Simulation summary

compound & symmetry & expt. & theory & energy above hull [meV/atom] & cohesive energy [eV/atom] & states at Fermi level [per eV per atom] & unenhanced Sommerfeld coefficient [mJ/(mol K²)] & density [g/cm³] \\
\hline
GaInSc$_4$C$_2$ & P$\bar{6}$m2, No. 187 & - & r2SCAN & 52 & 5.23 & 0.37 & 6.96 & 4.51 \\
Mn7C3 & Pnma & density 7.356 g/cm³ (X-ray) & r2SCAN & 86 & 4.54 & 0.51 & 12.1 & 6.83 \\